Computed values

Formula, Symmetry, System, Theory, Remark, net magnetization [Bohr magnetons per atom], expt.
K3Cd4F12, Im-3, -, r2SCAN, -, 0.00, -
NaCoNbSe3, P21/m, -, r2SCAN, -, 0.00, -
NdRu2O5, #63, -, r2SCAN, 4f moments left out; the magnetic order is undecided, 0.38, -
Zn2NiAsO6, #15, -, r²SCAN+U, -, 0.00, -
AgRuCl4, #2, -, r²SCAN+rVV10, -, 0.00, -
KNiAlH6, #74, -, r2SCAN, -, 0.00, -
Ge3Si4P2S3, #21, -, r²SCAN+rVV10, -, 0.00, -
Fe5Ni6Ge, -, "(001) thin film, thickness t ≈ 10 Å (ordered-cell indices), Co substitution at the outermost Fe sites", HSE06, -, 1.42, -
MnV2O4, Fd-3m, -, HSE06+D3, D3 may have made this false, 0.43, saturation moment per atom 0.3 μB (spinel)
BaYMn2S5, #123, -, r2SCAN, -, 0.00, -
LaVMn2, #129, -, r2SCAN, -, 0.10, -
Zr3GaC4, #221, -, r2SCAN, -, 0.00, -